Within HSE06, Pb7SnS6Se2 (space group P2/m, #10) is found to have a unit cell volume of 432.0 Å³ and a number of atoms in the cell of 16.

Within r2SCAN, chalcopyrite AgAlS2 (space group I-42d, #122) is found to have a unit cell volume of 339.7 Å³ and a number of atoms in the cell of 16.

Within MACE-MPA-0 (machine-learned potential), Na2AlCoO4 (space group P2/m) is found to have a cell volume (Z = 1) of 79.52 Å³ and a volume per atom of 9.940 Å³.

Within vdW-DF-cx, spinel Sn3N4 (space group Fd-3m, #227) is found to have a volume of the conventional unit cell (Z = 8) of 773.4 Å³.

C26H12Se8 (space group P-1, #2) was studied in HSE06+D3(BJ), where its unit-cell volume (92 atoms) equals 1230 Å³.

Within PBEsol, Bi2NbTe3 (space group P-3m1, #164) is found to have a volume of the conventional unit cell of 169.0 Å³, a number of atoms in the cell of 6 and a volume per atom of 28.16 Å³.

AuCu3-type LuPt3 was studied in rev-vdW-DF2, where its unit cell volume equals 66.84 Å³ and its number of atoms in the cell equals 4.

Within PBEsol, HfNbInAl (space group P4mm, #99) is found to have a cell volume V of 74.23 Å³ and a number of atoms in the cell of 4.

Within SevenNet-l3i5 (machine-learned potential), ScMnPb (space group P4/nmm, #129) is found to have a volume of the unit cell of 121.1 Å³ and a number of formula units Z of 2.

Within r2SCAN, LaAlN2 (space group Pna21, #33) is found to have a unit cell volume (Z = 4) of 240.5 Å³ and a volume per atom of 15.03 Å³.

ThPd2Ge2 (space group I4/mmm, #139) was studied in r2SCAN, where its cell volume V (Z = 2) equals 189.3 Å³.

Ti3FeIr2GaAl2 (space group Amm2) was studied in r2SCAN, where its conventional cell volume equals 531.0 Å³ and its number of atoms in the cell equals 36.

La2Pd2PAsO2 (space group P4mm, #99) was studied in r2SCAN, where its unit cell volume equals 146.4 Å³ and its number of atoms in the cell equals 8.

Zr3SnO8 (space group R-3) was studied in rigid-ion Morse (force field), where its conventional cell volume (hexagonal axes) equals 414.7 Å³ and its number of atoms in the cell equals 36.

Within vdW-DF-cx, K2Ga3 (space group I4/mmm, #139) is found to have a volume of the unit cell of 550.9 Å³, a number of atoms in the cell of 20 and a volume per atom of 27.55 Å³.

Within MS-B86bl, ZrMo2N (space group P4/nmm) is found to have a volume of the conventional unit cell (Z = 2) of 111.9 Å³.

Within r2SCAN, β-Y5Mg24 is found to have a unit cell volume (Z = 2) of 1426 Å³ and a volume per atom of 24.58 Å³.

Within rVV10, SiGe (space group R3m) is found to have a unit cell volume (hexagonal axes, 30 atoms) of 662.2 Å³.

Rb2InIrTe2S2 (space group R-3m, #166) was studied in r2SCAN+rVV10, where its cell volume V (hexagonal axes) equals 654.0 Å³ and its number of atoms in the cell equals 24.

Hf3RhPd2Al3 (space group P-62m) was studied in r2SCAN, where its cell volume V (Z = 1) equals 154.5 Å³.

InOF (space group P21/c, #14) was studied in PBEsol, where its unit cell volume equals 151.9 Å³ and its number of atoms in the cell equals 12.

Tl6Ti2O6S (space group C2/m) was studied in r2SCAN+rVV10, where its volume of the unit cell (30 atoms) equals 655.8 Å³.

Within PBEsol, CsPO2H2 (space group Pnma, #62) is found to have a cell volume (Z = 4) of 441.7 Å³.

Within MS0, TaWB2 (space group C2, #5) is found to have a cell volume of 85.06 Å³ and a number of atoms in the cell of 8.

MgSe (space group P63/mmc, #194) was studied in r2SCAN, where its volume of the conventional unit cell (16 atoms) equals 326.7 Å³ and its volume per atom equals 20.42 Å³.

LaScGeO5 (space group C2/c, #15) was studied in r2SCAN, where its unit cell volume equals 432.3 Å³ and its number of atoms in the cell equals 32.

Within PBE, Li3PS4 (space group I-42m) is found to have a cell volume of 319.8 Å³ and a number of formula units Z of 2.

Within r2SCAN, hexagonal Ag2O (space group P-3m1, #164) is found to have a cell volume V of 42.73 Å³ and a number of atoms in the cell of 3.

Within r2SCAN, NdMg5Bi4 (space group P-3m1, #164) is found to have a unit cell volume of 291.3 Å³, a number of formula units Z of 1 and a volume per atom of 29.13 Å³.

LiAlCr4Te8 (space group F-43m, #216) was studied in r2SCAN+rVV10, where its cell volume (Z = 4) equals 1487 Å³.

Ba4Mg3Zn (space group P4/mmm, #123) was studied in HSE06, where its conventional cell volume (8 atoms) equals 322.4 Å³ and its volume per atom equals 40.30 Å³.

La2In2Se5S (space group Cm, #8) was studied in rVV10, where its unit cell volume (20 atoms) equals 616.9 Å³.